formula	symmetry	method	result
SrAuInGa2	Imm2, orthorhombic	DFT-r2SCAN	Au–Ga nearest-neighbor distance 2.54 Å; In–Ga nearest-neighbor distance 2.74 Å; Sr–Ga nearest-neighbor distance 3.38 Å
SrIn2Ge	P21/m	DFT-r2SCAN	In–Ge nearest-neighbor distance 2.72 Å; Sr–In nearest-neighbor distance 3.37 Å
FeGeSe	P21/c, monoclinic	DFT-r2SCAN	Fe–Ge nearest-neighbor distance 2.34 Å; Fe–Se nearest-neighbor distance 2.34 Å
Cs2CeTa2O7	C2/m	r²SCAN+U	Ta–O nearest-neighbor distance 1.85 Å; Ce–O nearest-neighbor distance 2.56 Å; Cs–O nearest-neighbor distance 2.88 Å
Cr2GeS4	Fd-3m, cubic	DFT-r2SCAN	Cr–S nearest-neighbor distance 2.43 Å; Ge–S nearest-neighbor distance 2.48 Å
La2Mg4CoCu	Amm2, orthorhombic	DFT-r2SCAN	La–Co nearest-neighbor distance 2.27 Å; Mg–Cu nearest-neighbor distance 2.71 Å; Mg–Co nearest-neighbor distance 2.75 Å; La–Cu nearest-neighbor distance 2.88 Å
AgAu5Zn	P4/mmm, tetragonal	DFT-r2SCAN	Au–Zn nearest-neighbor distance 2.62 Å; Ag–Au nearest-neighbor distance 2.88 Å
triclinic IrTe2	P-1	r²SCAN+rVV10	Ir–Te nearest-neighbor distance 2.60 Å
CoRu3Al4	I4/mmm, tetragonal	DFT-r2SCAN	Co–Al nearest-neighbor distance 2.54 Å; Ru–Al nearest-neighbor distance 2.54 Å
YScAg2Sn2	P3m1	DFT-r2SCAN	Ag–Sn nearest-neighbor distance 2.77 Å; Sc–Ag nearest-neighbor distance 2.97 Å; Y–Ag nearest-neighbor distance 3.02 Å
Cu2CdGeTe2S2	C2, monoclinic	DFT-r2SCAN	Cu–S nearest-neighbor distance 2.29 Å; Ge–S nearest-neighbor distance 2.30 Å; Cd–S nearest-neighbor distance 2.58 Å; Cu–Te nearest-neighbor distance 2.59 Å
CoGaWO6	P42nm	r²SCAN+U	Co–O nearest-neighbor distance 1.90 Å; W–O nearest-neighbor distance 1.90 Å; Ga–O nearest-neighbor distance 1.93 Å